Calculations on SC16 GaAs with revTPSS (remark: doubtful: it includes the strain energy of another functional's geometry) yield an energy relative to zinc blende of 107.0 meV/atom.
Calculations on cinnabar (HgS) (P3221) with HSE06+D3(BJ) (remark: doubtful: it includes the strain energy of another functional's geometry) yield an energy relative to zinc blende of -3.43 meV/atom.